* monoclinic LiSrBO₃ (P2₁/c, No. 14): r2SCAN rms vibrational amplitude of Li in the a direction at 298 K 0.111 angstrom, r.m.s. amplitude of vibration of lithium parallel to the b axis at 298 K 0.103 angstrom, rms thermal displacement of Li atoms parallel to c at 298 K 0.110 angstrom, rms vibrational amplitude of Sr in the a direction at 298 K 0.093 angstrom, r.m.s. amplitude of vibration of strontium parallel to the b axis at 298 K 0.078 angstrom, rms thermal displacement of Sr atoms parallel to c at 298 K 0.091 angstrom
* rhombohedral Sr₂LaSbO₆ (R-3, No. 148): r2SCAN rms thermal displacement of O atoms parallel to c at 298 K 0.123 angstrom, rms displacement of O perpendicular to c at 298 K 0.107 angstrom
* orthorhombic Zn₂BeO₃ (Imm2, No. 44): r2SCAN rms vibrational amplitude of Zn in the a direction at 298 K 0.081 angstrom, r.m.s. amplitude of vibration of zinc parallel to the b axis at 298 K 0.078 angstrom, rms thermal displacement of Zn atoms parallel to c at 298 K 0.077 angstrom, rms vibrational amplitude of Be in the a direction at 298 K 0.085 angstrom, r.m.s. amplitude of vibration of beryllium parallel to the b axis at 298 K 0.073 angstrom, rms thermal displacement of Be atoms parallel to c at 298 K 0.075 angstrom
* orthorhombic calcium hafnium oxide: r2SCAN rms vibrational amplitude of Ca in the a direction at 298 K 0.079 angstrom, r.m.s. amplitude of vibration of calcium parallel to the b axis at 298 K 0.090 angstrom, rms thermal displacement of Ca atoms parallel to c at 298 K 0.081 angstrom, rms vibrational amplitude of Hf in the a direction at 298 K 0.054 angstrom, r.m.s. amplitude of vibration of hafnium parallel to the b axis at 298 K 0.055 angstrom, rms thermal displacement of Hf atoms parallel to c at 298 K 0.056 angstrom
* trigonal bismuth(III) iodide (BiI₃) (P-31m, No. 162): r2SCAN+rVV10 rms thermal displacement of I atoms parallel to c at 298 K 0.181 angstrom
* monoclinic C₉H₇NO₄Zn (C2/c, No. 15): r2SCAN+rVV10 rms vibrational amplitude of O in the a direction at 298 K 0.116 angstrom, r.m.s. amplitude of vibration of oxygen parallel to the b axis at 298 K 0.110 angstrom, rms thermal displacement of O atoms parallel to c at 298 K 0.139 angstrom
* M-fergusonite samarium orthoniobate: r2SCAN rms vibrational amplitude of O in the a direction at 298 K 0.089 angstrom, r.m.s. amplitude of vibration of oxygen parallel to the b axis at 298 K 0.084 angstrom, rms thermal displacement of O atoms parallel to c at 298 K 0.088 angstrom
* hexagonal cesium trichlorocobaltate(II) (CsCoCl₃) (P6₃/mmc, No. 194): r2SCAN+U+rVV10 rms thermal displacement of Cs atoms parallel to c at 298 K 0.170 angstrom, rms displacement of Cs perpendicular to c at 298 K 0.143 angstrom, rms thermal displacement of Co atoms parallel to c at 298 K 0.111 angstrom, rms displacement of Co perpendicular to c at 298 K 0.127 angstrom, rms thermal displacement of Cl atoms parallel to c at 298 K 0.130 angstrom, rms displacement of Cl perpendicular to c at 298 K 0.133 angstrom
* orthorhombic AgCrZrS₄ (Imma, No. 74): r2SCAN rms vibrational amplitude of Ag in the a direction at 298 K 0.126 angstrom, r.m.s. amplitude of vibration of silver parallel to the b axis at 298 K 0.116 angstrom, rms thermal displacement of Ag atoms parallel to c at 298 K 0.130 angstrom, rms vibrational amplitude of Cr in the a direction at 298 K 0.084 angstrom, r.m.s. amplitude of vibration of chromium parallel to the b axis at 298 K 0.089 angstrom, rms thermal displacement of Cr atoms parallel to c at 298 K 0.089 angstrom
* orthorhombic Cr₂F₇ (Imma, No. 74): r2SCAN+U rms vibrational amplitude of Cr in the a direction at 298 K 0.077 angstrom, r.m.s. amplitude of vibration of chromium parallel to the b axis at 298 K 0.083 angstrom, rms thermal displacement of Cr atoms parallel to c at 298 K 0.118 angstrom, rms vibrational amplitude of F in the a direction at 298 K 0.126 angstrom, r.m.s. amplitude of vibration of fluorine parallel to the b axis at 298 K 0.136 angstrom, rms thermal displacement of F atoms parallel to c at 298 K 0.143 angstrom
* YCoGe2 (Cmcm): r2SCAN rms vibrational amplitude of Y in the a direction at 298 K 0.084 angstrom, r.m.s. amplitude of vibration of yttrium parallel to the b axis at 298 K 0.082 angstrom, rms thermal displacement of Y atoms parallel to c at 298 K 0.084 angstrom, rms vibrational amplitude of Co in the a direction at 298 K 0.085 angstrom, r.m.s. amplitude of vibration of cobalt parallel to the b axis at 298 K 0.076 angstrom, rms thermal displacement of Co atoms parallel to c at 298 K 0.081 angstrom
* monoclinic BaRuCl₆ (C2/c, No. 15): r2SCAN+rVV10 rms vibrational amplitude of Cl in the a direction at 298 K 0.155 angstrom, r.m.s. amplitude of vibration of chlorine parallel to the b axis at 298 K 0.153 angstrom, rms thermal displacement of Cl atoms parallel to c at 298 K 0.157 angstrom
* monoclinic Cu₂NiGeO₄ (P2/m, No. 10): r2SCAN+U rms vibrational amplitude of Cu in the a direction at 298 K 0.115 angstrom, r.m.s. amplitude of vibration of copper parallel to the b axis at 298 K 0.113 angstrom, rms thermal displacement of Cu atoms parallel to c at 298 K 0.067 angstrom, rms vibrational amplitude of Ni in the a direction at 298 K 0.058 angstrom, r.m.s. amplitude of vibration of nickel parallel to the b axis at 298 K 0.062 angstrom, rms thermal displacement of Ni atoms parallel to c at 298 K 0.071 angstrom
* CoTiO3 (R-3): r2SCAN+U rms thermal displacement of Co atoms parallel to c at 298 K 0.074 angstrom, rms displacement of Co perpendicular to c at 298 K 0.067 angstrom, rms thermal displacement of Ti atoms parallel to c at 298 K 0.064 angstrom, rms displacement of Ti perpendicular to c at 298 K 0.064 angstrom, rms thermal displacement of O atoms parallel to c at 298 K 0.077 angstrom, rms displacement of O perpendicular to c at 298 K 0.071 angstrom
* chalcopyrite zinc silicon diarsenide: r2SCAN rms thermal displacement of Zn atoms parallel to c at 298 K 0.103 angstrom, rms displacement of Zn perpendicular to c at 298 K 0.101 angstrom, rms thermal displacement of Si atoms parallel to c at 298 K 0.081 angstrom, rms displacement of Si perpendicular to c at 298 K 0.083 angstrom, rms thermal displacement of As atoms parallel to c at 298 K 0.084 angstrom, rms displacement of As perpendicular to c at 298 K 0.083 angstrom
* monoclinic Sr₂Ni(SeO₃)₂Cl₂ (P2₁/c, No. 14): r2SCAN+U rms vibrational amplitude of O in the a direction at 298 K 0.106 angstrom, r.m.s. amplitude of vibration of oxygen parallel to the b axis at 298 K 0.112 angstrom, rms thermal displacement of O atoms parallel to c at 298 K 0.115 angstrom